Computed values

Mg3ZnO4 (space group Cm), Co on Mg's site, site 2a at 0.25 0 0.92
functional: r2SCAN with HSE06 band edges
transition level below conduction band (+2/+1): 3.93 eV
transition level above valence band (+1/0): 1.96 eV
transition level below conduction band (+1/0): 2.36 eV

cassiterite (tin(IV) oxide), interstitial Al (Al_i)
functional: DFT-HSE06
remark: further charges may be stable
transition level below conduction band (+3/+2): 0.22 eV
transition level below conduction band (+2/+1): 0.10 eV
transition level below conduction band (+1/0): 0.03 eV

Y3ScO6 (space group Cmc21), Ni on Sc's site
functional: r2SCAN with HSE06 band edges
transition level below conduction band (+3/+2): 5.38 eV
transition level above valence band (+2/+1): 0.43 eV
transition level below conduction band (+2/+1): 4.96 eV
transition level above valence band (+1/0): 0.96 eV
transition level below conduction band (+1/0): 4.43 eV

wolframite-type gallium orthotantalate (space group #13), vanadium-for-Ta substitution
functional: r2SCAN with HSE06 band edges
remark: further charges may be stable
transition level below conduction band (+4/+3): 4.73 eV
transition level above valence band (+3/+2): 0.62 eV
transition level below conduction band (+3/+2): 4.53 eV
transition level above valence band (+1/0): 0.89 eV
transition level below conduction band (+1/0): 4.25 eV

CaV2O6 (space group C2/m), V on Ca's site
functional: DD-RSH-CAM
remark: further charges may be stable
transition level below conduction band (+3/+2): 6.09 eV
transition level above valence band (+2/+1): 2.56 eV
transition level below conduction band (+2/+1): 3.85 eV

scheelite-type LuVO4 (space group I41/a), V vacancy
functional: DFT-HSE06
remark: further charges may be stable
transition level below conduction band (+2/+1): 2.86 eV
transition level above valence band (+1/-1): 2.54 eV
transition level below conduction band (+1/-1): 1.63 eV
transition level above valence band (-1/-2): 2.83 eV
transition level below conduction band (-1/-2): 1.35 eV
transition level above valence band (-2/-5): 3.21 eV

BaBe2Si2O7 (space group Pmn21), N on O's site, site 2a at 0 0.78 0.41
functional: r2SCAN with HSE06 band edges
transition level below conduction band (+3/+2): 7.32 eV
transition level above valence band (0/-1): 2.76 eV
transition level below conduction band (0/-1): 4.88 eV

luzonite-type InGa3N4, N self-interstitial (N_i)
functional: r2SCAN with HSE06 band edges
remark: further charges may be stable
transition level below conduction band (+3/+2): 2.10 eV
transition level above valence band (+2/+1): 0.71 eV
transition level below conduction band (+2/+1): 1.44 eV
transition level above valence band (+1/0): 1.66 eV
transition level below conduction band (+1/0): 0.49 eV

tetragonal BaZrN2 (space group #129), S-for-N substitution (S_N), 2c (0.25, 0.25, 0.68)
functional: r2SCAN with HSE06 band edges
remark: further charges may be stable
transition level below conduction band (+1/0): 0.00 eV

Bi2TbO4Br (space group P4/mmm), Fe-for-Tb substitution
functional: r2SCAN with HSE06 band edges
remark: 4f levels left out
transition level below conduction band (+1/0): 1.87 eV
transition level above valence band (0/-1): 2.17 eV

4H-carborundum (space group #186), interstitial Cu (Cu_i)
functional: DFT-HSE06
transition level below conduction band (+1/0): 0.05 eV

wurtzite-derived magnesium germanium nitride, Ge antisite on the N site (Ge_N), 4a position with (x, y, z) = (0.1, 0.14, 0.41)
functional: DD-RSH-CAM
remark: further charges may be stable
transition level below conduction band (0/-1): 1.56 eV

β-antimony(III,V) oxide, N-for-O substitution (N_O), 8f (0.09, 0.09, 0.97)
functional: DFT-HSE06
transition level below conduction band (+1/0): 3.47 eV
transition level above valence band (0/-1): 1.08 eV
transition level below conduction band (0/-1): 2.43 eV